orthorhombic Y₃In in #71 by r²SCAN => yttrium 4d occupation number per atom 2.0, centre of gravity of the occupied Y 4d states with respect to the Fermi energy -1.17 eV, indium 5s occupation number per atom 1.2, centre of gravity of the occupied In 5s states with respect to the Fermi energy -5.76 eV, indium 5p occupation number per atom 2.5, centre of gravity of the occupied In 5p states with respect to the Fermi energy -1.85 eV
spinel V₃O₄ by r²SCAN (remark: the magnetic order is undecided) => largest atom-resolved magnetic moment 1.74 Bohr magnetons, magnetisation μ0M 0.00 T